| crystal | space group | method | result | measured |
|---|---|---|---|---|
| NbSBr | #119 | r²SCAN | crystallographic density D_x 4.94 g/cc; crystal binding energy relative to isolated atoms 4.80 eV atom⁻¹ | - |
| Mn2BeB2 | #127 | r²SCAN | crystallographic density D_x 6.10 g/cc; E_hull (compound itself excluded from the hull) -14 meV per atom; crystal binding energy relative to isolated atoms 4.93 eV atom⁻¹; D(E_F) 0.04 per eV per atom | - |
| CsNiMnF6 | #74 | r²SCAN | crystallographic density D_x 4.34 g/cc; E_hull (compound itself excluded from the hull) 6 meV per atom; crystal binding energy relative to isolated atoms 4.29 eV atom⁻¹ | - |
| Sc2NiAl4Si2 | #139 | r²SCAN | crystallographic density D_x 3.51 g/cc; crystal binding energy relative to isolated atoms 4.64 eV atom⁻¹; D(E_F) 0.32 per eV per atom | - |
| BaP3 | #12 | r²SCAN | crystallographic density D_x 3.88 g/cc; E_hull (compound itself excluded from the hull) 34 meV per atom; crystal binding energy relative to isolated atoms 3.85 eV atom⁻¹ | - |
| Tl2PtI6 | #14 | GGA-PBE | crystallographic density D_x 6.28 g/cc; E_hull (compound itself excluded from the hull) -18 meV per atom; crystal binding energy relative to isolated atoms 2.33 eV atom⁻¹ | - |
| full-Heusler ScNi2In | - | GGA-PBEsol | crystallographic density D_x 7.775 g/cc; mean nearest-neighbor separation 2.679 angstrom; cell length a 6.186 angstrom; average nearest-neighbor distance at the 8-coordinate Sc site 2.679 angstrom | - |
| Cr2V3Se6 | #149 | r²SCAN | crystallographic density D_x 5.78 g/cc; crystal binding energy relative to isolated atoms 4.24 eV atom⁻¹ | - |
| Ba4NiAu | Pmc21 | GGA-PBEsol | crystallographic density D_x 5.50 g/cc; D(E_F) 1.09 per eV per atom | - |
| La2NiGaI | #187 | r²SCAN | crystallographic density D_x 6.33 g/cc; crystal binding energy relative to isolated atoms 4.33 eV atom⁻¹ | - |
| NaGdSiS4 | P212121 | r²SCAN | crystallographic density D_x 3.27 g/cc; E_hull (compound itself excluded from the hull) 14 meV per atom; crystal binding energy relative to isolated atoms 4.62 eV atom⁻¹ | - |
| hexagonal Ho2O3 | - | r²SCAN | crystallographic density D_x 9.48 g/cc; E_hull (compound itself excluded from the hull) 54 meV per atom | Ho2O3 (Ia-3): density = 8.41 g/cm³ |